Calculated properties

ZrCd3 (Pm-3m) by PBE => unit cell volume (4 atoms) 86.40 Å³, volume per atom 21.60 Å³
NiSc₂InMg (Cmcm) by PBEsol => unit cell volume 385.2 Å³, number of formula units Z 4
V2Pt3 (Immm) by BEEF-vdW => unit cell volume (10 atoms) 147.2 Å³, volume per atom 14.72 Å³
Gd₆TeO₁₂ (R3̄) by r2SCAN => unit cell volume (hexagonal axes) 808.8 Å³, number of formula units Z 3